DFT results

MgLaAu2Zn2 (P-3m1) / r²SCAN / room-temperature resistivity: 35.7 μΩ·cm
Ag₂Sr₃ (R3̄, No. 148) / r²SCAN / room-temperature resistivity: 42.0 μΩ·cm
In₃BiTe₂ (I4/mmm, No. 139) / PBEsol+SOC / room-temperature resistivity: 25.0 μΩ·cm
TiIrPtZn (I-4m2) / PBEsol+SOC / room-temperature resistivity: 10.0 μΩ·cm
CoTa₄P (P4/mcc, No. 124) / PBEsol+SOC / room-temperature resistivity: 150.0 μΩ·cm
Sc₂SbTe (P6̄m2, No. 187) / r²SCAN / room-temperature resistivity: 22.7 μΩ·cm
Ru₂CaAs₂ (I4/mmm, No. 139) / r²SCAN / room-temperature resistivity: 22.0 μΩ·cm
Pd₅Sc₄Y (P4/mmm, No. 123) / r²SCAN / room-temperature resistivity: 14.0 μΩ·cm
ZnPt₂PdSc₄ (R3̄m, No. 166) / r²SCAN / room-temperature resistivity: 27.0 μΩ·cm
PtYP (P6̄m2, No. 187) / PBEsol+SOC / room-temperature resistivity: 31.0 μΩ·cm
PtMo (P6̄m2, No. 187) / r²SCAN / room-temperature resistivity: 11.6 μΩ·cm
alpha-ZrSi / r²SCAN / room-temperature resistivity: 19.8 μΩ·cm; vs measured: resistivity 49.4 μΩ cm (B27)